Ca3Ag2Zn4 (C2/m) by r2SCAN meta-GGA → E_hull 29 meV atom⁻¹, E_coh per atom 2.26 eV atom⁻¹, electronic DOS g(EF) 0.57 per eV per atom, Sommerfeld parameter γ from the bare DOS at EF 12.06 mJ/(mol K²), density ρ 4.96 g/cm3
yttrium zirconium oxide Y6ZrO12 (R-3) by r2SCAN meta-GGA → phonon entropy at 50 K 17 J/(mol K), phonon entropy at 100 K 82 J/(mol K), phonon entropy at 200 K 243 J/(mol K), phonon entropy at 298 K 384 J/(mol K), phonon entropy at 600 K 678 J/(mol K), phonon entropy at 1000 K 912 J/(mol K)
Ti5Co8Rh2In5 (R-3m) by r2SCAN+DMFT at 600 K with a fixed double counting → magnetic-ion contribution to the states at the poorer edge of the DMFT gap (0 if there is no gap or a wide band sets it) 0.00 %, electronic heat capacity coefficient by DMFT 82 mJ/(mol K²)
magnesium mercury sulfide Mg3HgS4 (P-43m) by PET-OMAD-S (machine-learned potential) → lowest zone-center optical phonon frequency (negative if imaginary) 49.76 cm^-1, mean linear expansion coefficient α at 300 K 4.016 ppm/°C, mean Gruneisen parameter ⟨γ⟩ (300 K) 0.429, Cp(300 K) 179.12 J/(mol K), S at 298.15 K 245.68 J/(mol K)